First-principles data

| Formula | Space group | Functional | Magnetic moment [μB/formula unit] |
|---|---|---|---|
| Ga4Pt4Si3Zn | R3m, No. 160 | r²SCAN | 0.00 |